Calculated properties

Ca6La6ScAl12Hf6SbO48 [R-3]; r2SCANh; formation energy: -3.5 eV per atom
V12CoSi3 [Pmmm, No. 47]; r2SCAN; states at the Fermi level per eV per atom of its element (V 3d): 1.02; states at the Fermi level per eV per atom of its element (Co 3d): 0.54; states at the Fermi level per eV per atom of its element (Si 3p): 0.15
LiTlUTe3 [Cmcm, No. 63]; r2SCAN+rVV10; energy above hull: 32 meV/atom; cohesive energy: 3.79 eV/atom; density: 7.19 g/cm³; formation energy with spin-orbit coupling: -0.848 eV/atom
MgMnTeO6 [P312, No. 149], at 300 K; r2SCAN+U; lattice thermal conductivity within one 100 nm grain (a): 10 W/(m K); lattice thermal conductivity within one 100 nm grain (b): 10 W/(m K); lattice thermal conductivity within one 100 nm grain (c): 4.5 W/(m K)